Simulation summary

## V4Ga2N [I41/amd]
G0W0 from r²SCAN results
excited-electron lifetime at 2 eV from one-shot GW: 3.5 fs
single-shot GW inelastic MFP of excited electrons at 2 eV: 0.5 nm
single-shot GW inelastic MFP of excited electrons at 5 eV: 0.3 nm
inelastic lifetime τ of 2 eV holes in the G0W0 approximation: 3.4 fs
hole λ_inel (2 eV, G₀W₀): 0.5 nm

## ordered Cs₂NaYOF₅ [Fmmm], (011)-oriented surface
r²SCAN+rVV10 results
surface formation energy: 0.49 J m⁻²